{"formula": "GaSnO₃", "sg": "P3̄1m", "case": "along: 0 0 1", "xc": "DFT-PBEsol", "ideal tensile strength [GPa]": 9.5}